DFT results

| formula | space group | case | theory | remark | result |
|---|---|---|---|---|---|
| cristobalite-like GeSe₂ | I4̄2d | As_Ge center | HSE06 hybrid DFT | - | zero phonon line (electron capture at charge +1) 1.23 eV; relaxation energy (electron capture at charge +1) 0.50 eV; mean phonon energy (electron capture at charge +1) 25 meV; lower bound on the Huang Rhys factor (electron capture at charge +1) 19.8; classical barrier to nonradiative capture (electron capture at charge +1) 0.26 eV; emission peak if radiative (electron capture at charge +1) 0.73 eV |
| Cd₂B₂O₅ | P1̄ | Vac_O center, Wyckoff position 2i (0.27, 0.7, 0.06) | r2SCAN with HSE06 band edges | further charges may be stable | zero phonon line (hole capture at charge 0) 2.35 eV; relaxation energy (hole capture at charge 0) 1.25 eV; mean phonon energy (hole capture at charge 0) 60 meV; classical barrier to nonradiative capture (hole capture at charge 0) 0.24 eV; emission peak if radiative (hole capture at charge 0) 1.10 eV; emission width at 300 K (hole capture at charge 0) 0.71 eV |
| chalcopyrite CuBSe2 | I-42d | interstitial Cu | r2SCAN with HSE06 band edges | - | zero phonon line (hole capture at charge -1) 1.62 eV; relaxation energy (hole capture at charge -1) 0.21 eV; mean phonon energy (hole capture at charge -1) 50 meV; classical barrier to nonradiative capture (hole capture at charge -1) 2.34 eV; emission peak if radiative (hole capture at charge -1) 1.41 eV; emission width at 300 K (hole capture at charge -1) 0.28 eV |
| TaRuSb | F-43m | N on Sb's site | r2SCAN with HSE06 band edges | further charges may be stable | zero phonon line (hole capture at charge -2) 0.85 eV; relaxation energy (hole capture at charge -2) 0.08 eV; emission peak if radiative (hole capture at charge -2) 0.77 eV; emission width at 300 K (hole capture at charge -2) 0.15 eV |
| TiSi₂O₆ | C2/c | N_O center, on the 8f position with (x, y, z) = (0.12, 0.07, 0.63) | r2SCAN with HSE06 band edges | further charges may be stable | zero phonon line (electron capture at charge 0) 2.80 eV |
| Zn₂GeSiN₄ | P2₁ | Vac_Si center | r2SCAN with HSE06 band edges | further charges may be stable | zero phonon line (hole capture at charge 0) 2.14 eV; relaxation energy (hole capture at charge 0) 0.65 eV; mean phonon energy (hole capture at charge 0) 62 meV; lower bound on the Huang Rhys factor (hole capture at charge 0) 10.5; classical barrier to nonradiative capture (hole capture at charge 0) 0.84 eV; emission peak if radiative (hole capture at charge 0) 1.49 eV |
| zircon VScO₄ | - | Cl_O center | HSE06 hybrid DFT | further charges may be stable | zero phonon line (hole capture at charge 0) 2.83 eV; relaxation energy (hole capture at charge 0) 1.13 eV; mean phonon energy (hole capture at charge 0) 78 meV; lower bound on the Huang Rhys factor (hole capture at charge 0) 14.6; classical barrier to nonradiative capture (hole capture at charge 0) 0.63 eV; emission peak if radiative (hole capture at charge 0) 1.69 eV |
| TeO3 | R-3c | Ni on Te's site | r2SCAN with HSE06 band edges | - | zero phonon line (hole capture at charge -1) 1.49 eV; relaxation energy (hole capture at charge -1) 0.40 eV; mean phonon energy (hole capture at charge -1) 54 meV; lower bound on the Huang Rhys factor (hole capture at charge -1) 7.5; classical barrier to nonradiative capture (hole capture at charge -1) 0.73 eV; emission peak if radiative (hole capture at charge -1) 1.09 eV |